DFT results

Calculations on Zr5TiZn4 (P4/mmm) with r²SCAN yield a convex hull distance ΔE_hull of 12 meV atom⁻¹, a crystal binding energy relative to isolated atoms of 4.15 eV atom⁻¹, a D(EF) of 0.56 per eV per atom, a γ_band of 13.3 mJ/(mol K²) and a density ρ of 6.73 g/cm3. With PBEsol+DMFT, we obtain for Zr6RuSi2 (P-62m, No. 189) a linear specific heat coefficient γ of 24.687 mJ/(mol K²). With r²SCAN, we obtain for TaNiGa (F-43m, No. 216) a phonon entropy at 50 K of 5.4 J/(mol K), a phonon entropy at 100 K of 24.0 J/(mol K), a phonon entropy at 200 K of 60.9 J/(mol K), a phonon entropy at 298 K of 87.3 J/(mol K), a phonon entropy at 600 K of 137.4 J/(mol K) and a phonon entropy at 1000 K of 175.2 J/(mol K). With r²SCAN+rVV10, we obtain for a-Si29.8Ca5.3O64.9 (remark: a learned potential made the glass) a phonon contribution to the entropy at 300 K of 1.82 k_B per atom and a zero-point vibrational energy (ZPVE) of 99.4 meV atom⁻¹.